First-principles data

| crystal | space group | method | result |
|---|---|---|---|
| GaO$_6$Ti$_3$ | No. 51 | r2SCAN+U | conventional cell volume (Z = 8) 911.2 Å³ |
| Ag$_2$CuIn$_3$Ni$_6$ | No. 187 | PET-OMat-S (machine-learned potential) | conventional cell volume 194.6 Å³; number of formula units Z 1 |
| chalcopyrite P$_2$SnZn | - | PBEsol | conventional cell volume (Z = 4) 356.5 Å³; volume per atom 22.28 Å³ |
| InN$_4$Sc$_3$ | No. 139 | r2SCAN | conventional cell volume 188.6 Å³; number of atoms in the cell 16 |
| ScIn2AlO6 | R3 | WC | conventional cell volume (hexagonal axes, Z = 3) 343.7 Å³; volume per atom 11.46 Å³ |
| Co$_2$Pt$_2$Rh | No. 139 | r2SCAN | conventional cell volume (10 atoms) 135.3 Å³; volume per atom 13.53 Å³ |
| GeTe$_4$Zr | No. 36 | PBEsol | conventional cell volume (24 atoms) 687.8 Å³ |
| AlAsIn$_3$Sb$_3$ | No. 6 | r2SCAN+D3(BJ)-ATM | conventional cell volume 252.4 Å³; number of formula units Z 1; volume per atom 31.55 Å³ |
| Fe6Co2PdNi | P4mm | PBEsol | conventional cell volume (10 atoms) 115.1 Å³; volume per atom 11.51 Å³ |
| Ba6GaSb2 | P-62m | r2SCAN | conventional cell volume (9 atoms) 380.2 Å³; volume per atom 42.24 Å³ |
| Al$_2$Mg$_2$O$_5$ | No. 12 | HSE06 | conventional cell volume 339.1 Å³; number of formula units Z 4; volume per atom 9.420 Å³ |
| TaSTe | R3m | r2SCAN+rVV10 | conventional cell volume (hexagonal axes, 9 atoms) 209.1 Å³ |
| CsNO | Amm2 | PBEsol | conventional cell volume (Z = 2) 120.3 Å³; volume per atom 20.04 Å³ |
| hexagonal Na3Sb | P63/mmc | rev-vdW-DF2 | conventional cell volume 233.3 Å³; number of formula units Z 2; volume per atom 29.16 Å³ |
| Mg2ZnAs2 | P3m1 | r2SCAN | conventional cell volume (Z = 1) 100.2 Å³ |
| LuIrO4 | P2/c | r2SCAN | conventional cell volume (Z = 2) 145.7 Å³; volume per atom 12.14 Å³ |
| CuNi$_3$V$_4$ | No. 42 | r2SCAN | conventional cell volume 377.8 Å³; number of atoms in the cell 32; volume per atom 11.81 Å³ |
| HfS$_6$TiZr | No. 8 | HSE06+D3(BJ) | conventional cell volume 364.1 Å³; number of formula units Z 2 |
| CsI$_6$NpV | No. 149 | r2SCAN+U+rVV10 | conventional cell volume (9 atoms) 436.3 Å³; volume per atom 48.48 Å³ |
| SiBrCl2 | C2/m | HSE06 | conventional cell volume (16 atoms) 660.8 Å³; volume per atom 41.30 Å³ |
| Pd$_2$Si | No. 139 | TM | conventional cell volume 90.78 Å³; number of atoms in the cell 6 |
| Au$_2$O$_4$Sr$_3$ | No. 164 | r2SCAN | conventional cell volume 188.5 Å³; number of formula units Z 1; volume per atom 20.95 Å³ |
| CFe$_2$S | No. 26 | PET-OMat-S (machine-learned potential) | conventional cell volume 80.30 Å³; number of atoms in the cell 8 |
| zinc-blende GaN | No. 216 | PET-MAD-S 1.6 (machine-learned potential) | conventional cell volume (8 atoms) 90.99 Å³ |